Simulation summary

1. Zn4P6N12S in I-43m, N on Zn's site: r²SCAN with HSE06 band edges trap level Et − Ev (2+/+) 1.17 eV, trap depth Ec − Et (2+/+) 4.66 eV, trap level Et − Ev (+/0) 1.73 eV, donor ionization energy (+/0) 4.09 eV, acceptor ionization energy (0/-) 1.98 eV, trap depth Ec − Et (0/-) 3.85 eV